First-principles data

CsV(SO4)2 (R-3) / r2SCAN+U / volume of the conventional unit cell (hexagonal axes) 546.8 Å³ / number of atoms in the cell 36 / volume per atom 15.19 Å³
MgPtPd2 (No. 123) / DFT-HSE06 / volume of the conventional unit cell 60.84 Å³ / number of atoms in the cell 4
Cu3PTe4 (No. 121) / DFT-PBEsol / volume of the conventional unit cell 400.6 Å³ / number of atoms in the cell 16
PdGeSe4 (No. 10) / optPBE-vdW / volume of the conventional unit cell 143.1 Å³ / number of atoms in the cell 6
Hf6CN (P-31c) / DFT-r2SCAN / volume of the conventional unit cell (Z = 2) 283.2 Å³ / volume per atom 17.70 Å³
WPdCo (No. 63) / DFT-PBEsol / volume of the conventional unit cell 157.9 Å³ / number of formula units Z 4 / volume per atom 13.16 Å³
KSbTe2 (No. 160) / DFT-r2SCAN / volume of the conventional unit cell (hexagonal axes, Z = 3) 432.8 Å³
olivine ferric phosphate (No. 62) / r2SCAN+U / volume of the conventional unit cell 265.7 Å³ / number of atoms in the cell 24
PdAl (No. 198) / DFT-r2SCAN / volume of the conventional unit cell (8 atoms) 115.0 Å³ / volume per atom 14.37 Å³
GdLuTi4Ir4 (No. 65) / DFT-PBEsol / volume of the conventional unit cell 373.4 Å³ / number of formula units Z 2 / volume per atom 18.67 Å³
Ti3SbO2 (No. 164) / OFR2 / volume of the conventional unit cell (6 atoms) 76.27 Å³
Ni3CuP8 (No. 2) / DFT-r2SCAN / volume of the conventional unit cell 179.9 Å³ / number of formula units Z 1
HfWO4 (No. 7) / DFT-PBEsol / volume of the conventional unit cell (Z = 2) 129.9 Å³ / volume per atom 10.83 Å³
Cs2PdTe2 (No. 71) / DFT-r2SCAN / volume of the conventional unit cell (10 atoms) 391.2 Å³ / volume per atom 39.12 Å³
TiV2C3 (No. 139) / DFT-r2SCAN / volume of the conventional unit cell (12 atoms) 111.5 Å³ / volume per atom 9.290 Å³
Sr2YFe2GaO7 (Cc) / r2SCAN+U / volume of the conventional unit cell 720.7 Å³ / number of formula units Z 4